Simulation summary

Q: What does r²SCAN+rVV10 give for monoclinic Sr2ZnSbN in #11?
A: The C_V at 50 K is 43.5 J/(mol K), the C_V at 100 K is 82.0 J/(mol K), the C_V at 200 K is 107.0 J/(mol K), the C_V at 298 K is 115.0 J/(mol K), the C_V at 600 K is 122.0 J/(mol K) and the C_V at 1000 K is 123.5 J/(mol K).

Q: What does r2SCAN give for trigonal BaZrTeO6 in #163?
A: The C_V at 50 K is 36.9 J/(mol K), the C_V at 100 K is 76.5 J/(mol K), the C_V at 200 K is 135.0 J/(mol K), the C_V at 298 K is 170.1 J/(mol K), the C_V at 600 K is 207.9 J/(mol K) and the C_V at 1000 K is 217.8 J/(mol K).

Task: estimate the r²SCAN+rVV10 result for tetragonal AuAlSe2 in #84.
Answer: C_V at 50 K 40.4 J/(mol K), C_V at 100 K 63.2 J/(mol K), C_V at 200 K 85.2 J/(mol K), C_V at 298 K 92.4 J/(mol K), C_V at 600 K 97.6 J/(mol K) and C_V at 1000 K 99.2 J/(mol K)

Task: estimate the r2SCAN result for LaTeO4F in C2/m.
Answer: C_V at 50 K 40.6 J/(mol K), C_V at 100 K 80.5 J/(mol K), C_V at 200 K 120.4 J/(mol K), C_V at 298 K 140.0 J/(mol K), C_V at 600 K 162.4 J/(mol K) and C_V at 1000 K 170.1 J/(mol K)